Simulation summary

r2SCAN shifted to the HSE06 gap + SOC predicts that K2IBr [R-3m] has an onset of direct absorption at 1 per μm of 4.80 eV, a calculated onset above band gap of 0.19 eV, an onset of direct absorption at 10 per μm of 6.01 eV, a direct absorption at 589 nm of 0.00 per μm and an efficiency of an ideal solar cell 0.5 μm thick by direct absorption of 0.0 %.

r2SCAN shifted to the HSE06 gap predicts that Ca2SnO2S2 [C2/m] has an onset of direct absorption at 1 per μm of 3.98 eV, a calculated onset above band gap of 0.57 eV, an onset of direct absorption at 10 per μm of 4.33 eV, a direct absorption at 589 nm of 0.00 per μm and an efficiency of an ideal solar cell 0.5 μm thick by direct absorption of 0.4 %.

r2SCAN+U shifted to the HSE06 gap predicts that InTiVF6 [C2/c] has an onset of direct absorption at 1 per μm of 2.81 eV, a calculated onset above band gap of 0.02 eV, an onset of direct absorption at 10 per μm of 4.98 eV, a direct absorption at 589 nm of 0.00 per μm and an efficiency of an ideal solar cell 0.5 μm thick by direct absorption of 2.8 %.

r2SCAN+rVV10 shifted to the HSE06 gap gives RbK2MgBr5 [Immm] an onset of direct absorption at 1 per μm of 5.24 eV, a calculated onset above band gap of 0.23 eV, an onset of direct absorption at 10 per μm of 6.13 eV, a direct absorption at 589 nm of 0.00 per μm and an efficiency of an ideal solar cell 0.5 μm thick by direct absorption of 0.0 %.